Calculated properties

- Y₂AlGe (yttrium aluminum germanide) in Amm2, (0 0 1) surface plane: RPBE (remark: on the first side of (001), with the saddle 1.07 eV below the gas) dissociative adsorption barrier of gas-phase CO₂ (RPBE) 0.00 eV